DFT results

1. Ag2GeTe2S (100) surface in Cmc2_1, No. 36, outermost layer Te, subsurface Ag, from the bulk band edges: r2SCAN+rVV10 E_vac − E_CBM 4.75 eV
2. MgO (10-10) surface in P6_3mc, No. 186, 11.3 Å thick layer: revTPSS E_vac − E_CBM 2.82 eV [lab value: MgO (Fm-3m): surface electron affinity = 1 eV]
3. Hf7Ca2O16 (01-12) surface in R-3, No. 148, outermost layer O, subsurface O, O, Hf and Ca, from the bulk band edges: HSE06 E_vac − E_CBM 1.94 eV
4. MnTi4P6O24 (0001) surface in R-3, No. 148, outermost layer Ti, subsurface 3 O, from the bulk band edges: r2SCAN+U E_vac − E_CBM 5.26 eV